| crystal | space group | functional | result |
|---|---|---|---|
| Cr2Pd9Ag | P4/mmm, #123 | r²SCAN | unit cell volume 179.6 Å³; number of atoms in the cell 12; volume per atom 14.97 Å³ |
| Ta2MoOs | Fm-3m, #225 | r²SCAN | unit cell volume (Z = 4) 260.2 Å³ |
| TiMoWSnS8 | P-1 | r²SCAN | unit cell volume (Z = 1) 248.3 Å³ |
| YScW10 | C2/m | GGA-PBEsol | unit cell volume (Z = 2) 395.3 Å³ |
| Ba2AuAg3Sn4 | P-4m2, #115 | r²SCAN | cell volume (10 atoms) 267.1 Å³; volume per atom 26.71 Å³ |
| HfZr4N | P-1, #2 | r²SCAN | unit-cell volume 239.3 Å³; number of formula units Z 2 |
| Ca4NiZn3 | Pmm2 | r²SCAN | volume of the unit cell 200.0 Å³; number of atoms in the cell 8 |
| Sc2Ti2N3 | R-3m, #166 | LDA | cell volume (hexagonal axes) 236.5 Å³; number of atoms in the cell 21 |
| SrPd4O8 | R-3m, #166 | CHGNet 0.3.0 (machine-learned potential) | cell volume (hexagonal axes, 39 atoms) 585.3 Å³ |
| NaCuS | Pnma, #62 | HSE | volume of the unit cell 194.9 Å³; number of formula units Z 4 |
| TiNiSb | P4/nmm, #129 | LDA | unit cell volume 95.09 Å³; number of atoms in the cell 6 |
| HfAgSi | P-6m2, #187 | SevenNet-0 (machine-learned potential) | conventional cell volume (3 atoms) 52.04 Å³; volume per atom 17.35 Å³ |
| Zn2Ge2P3Sb | C2, #5 | GGA-PBEsol | unit cell volume (16 atoms) 344.6 Å³; volume per atom 21.54 Å³ |
| Ca4O3 | Pm-3m, #221 | r²SCAN | unit cell volume 115.1 Å³; number of atoms in the cell 7; volume per atom 16.44 Å³ |
| La3Zn3Si2 | Cmcm, #63 | r²SCAN | conventional cell volume (Z = 4) 769.6 Å³ |
| Ti3SiB4 | P-6m2 | r²SCAN | volume of the unit cell (Z = 1) 82.00 Å³ |
| α-GeTe | R3m, #160 | LDA | volume of the conventional unit cell (hexagonal axes) 151.8 Å³; number of atoms in the cell 6; volume per atom 25.30 Å³ |
| Na2TlPO4 | I-42m, #121 | r²SCAN | unit cell volume 230.4 Å³; number of formula units Z 2; volume per atom 14.40 Å³ |
| ZrS2 | P4_2/nmc, #137 | GGA-PBEsol | unit cell volume 120.1 Å³; number of atoms in the cell 6; volume per atom 20.01 Å³ |
| Si5Ge3 | P-43m, #215 | r²SCAN | unit-cell volume 167.8 Å³; number of formula units Z 1; volume per atom 20.98 Å³ |
| VIrSi | F-43m, #216 | rSCAN | unit-cell volume 186.6 Å³; number of atoms in the cell 12 |
| Li2PbSSe2 | Cmc21 | HSE | volume of the conventional unit cell (Z = 4) 612.1 Å³ |
| NbAu2Zn3 | P4/mmm | PET-OMat-S (machine-learned potential) | volume of the unit cell (Z = 1) 97.31 Å³ |
| GePb2C2Sn | P3m1 | LDA | unit cell volume (6 atoms) 124.1 Å³; volume per atom 20.69 Å³ |